First-principles data

compound, space group, case, functional, remark, result
Ca2FeAlO5, Ima2, -, r2SCAN+U, -, largest atomic moment 3.88 μB; magnetisation 0.00 T; lead of parallel spins over the best other order -222 meV per magnetic atom
monoclinic CeNaBr4, #12, -, HSE06, -, calculated band gap 4.15 eV
monoclinic U2As, #11, -, r2SCAN, -, states at Fermi level with spin-orbit coupling 1.14 per eV per atom
cubic IrRuScSi, #216, -, r2SCAN, -, states at the Fermi level per eV per atom of its element (Sc 3d) 0.002; states at the Fermi level per eV per atom of its element (Ru 4d) 0.039; states at the Fermi level per eV per atom of its element (Ir 5d) 0.026; states at the Fermi level per eV per atom of its element (Si 3p) 0.003
Ge0.46Zn0.34Ti0.2O1.66 glass, -, -, r2SCAN, a learned potential made the glass, static dielectric constant 11.982
AlB3P2As2, Cmm2, -, r2SCAN, -, lowest optical phonon at the zone centre (negative if imaginary) 158.0 cm⁻¹
ML MoSe2 contacted by RhTe2, -, -, r2SCAN+rVV10, -, unrelaxed work of separation 0.330 J/m²; spacing 3.388 Å; work function of the contact 5.177 eV; change of vacuum level on adding the sheet -0.343 eV
rock-salt MgO, -, H_i-H_i associate, HSE06, -, binding energy (positive if they attract) (H_i(+1) + H_i(+1) → H_i–H_i(+2)) -0.34 eV; binding energy (positive if they attract) (H_i(-1) + H_i(+1) → H_i–H_i(0)) 2.39 eV; binding energy (positive if they attract) (H_i(-1) + H_i(-1) → H_i–H_i(-2)) -0.04 eV
rhombohedral AuCoSe2, #166, hole carriers, r2SCAN + spin-orbit coupling, "The undoped crystal's own electrons and holes change the coefficient by 10 μV/K or more up to 10²⁰ per cm³ at 300 K, up to 10²⁰ at 600 K and up to 10²¹ at 900 K, and the second set's often at heavier doping and lower temperature too. Those values, of which some even have their sign reversed, hang on the overlap, and on giving electrons and holes the same relaxation time. r2SCAN can close a real gap. HSE06 gives these bands a gap of 0.36 eV", Seebeck coefficient at 900 K (doping 1e+18 per cm³) -95 μV/K; Seebeck coefficient at 900 K (doping 1e+19 per cm³) -93 μV/K; Seebeck coefficient at 900 K (doping 1e+20 per cm³) -73 μV/K; Seebeck coefficient at 900 K (doping 1e+21 per cm³) 68 μV/K
rhombohedral SnCaN2, #166, temperature: 300, r2SCAN, -, lattice thermal conductivity in its best direction at 300 K by the Boltzmann equation in r2SCAN 18.38 W/(m K); mean lattice thermal conductivity with one isotope of each element at 300 K by the Boltzmann equation in r2SCAN 17.16 W/(m K); share of the heat-carrying phonons' scattering that is by four-phonon collisions at 300 K by the Boltzmann equation in r2SCAN 3.8 %; free path beyond which half of the heat is carried at 300 K by the Boltzmann equation in r2SCAN 37.0 nm; lattice thermal conductivity along a at 300 K by the Boltzmann equation in r2SCAN 18.38 W/(m K); lattice thermal conductivity along b at 300 K by the Boltzmann equation in r2SCAN 18.38 W/(m K)
tetragonal La2Pd2O5 (110) on top of cubic AlP (110), -, -, r2SCAN+rVV10 with HSE06 band edges, -, valence offset (film less substrate) -0.24 eV; conduction offset (film less substrate) 0.35 eV
Ru3ZnSi2, P4/mmm, -, r2SCAN, -, density 9.26 g/cm³; energy above competing phases 2 meV/atom; cohesive energy 5.45 eV/atom; states at Fermi level 0.66 per eV per atom
"CoSi2 on Si(110), with segregated Zn", -, -, r2SCAN with HSE06 band edges, this method failed its lab check, electron barrier 0.38 eV; hole barrier 0.73 eV
tetragonal In2TeSe, #141, -, r2SCAN+rVV10, -, nearest neighbours (In–Se) 2.87 Å; nearest neighbours (In–Te) 3.02 Å
Ca2CdCl6, C2/m, -, r2SCAN+rVV10, -, field gradient Vzz (Ca) 1.25 ×10²¹ V/m²; field gradient's asymmetry (Ca) 0.10; quadrupole coupling size (Ca) 1.24 MHz; highest NQR line (Ca) 0.265 MHz; field gradient Vzz (Cd) 3.12 ×10²¹ V/m²; field gradient's asymmetry (Cd) 0.16
hexagonal BiAgBa2Te, #194, -, HSE06, -, calculated least direct gap 0.65 eV; calculated band gap with spin-orbit coupling 0.20 eV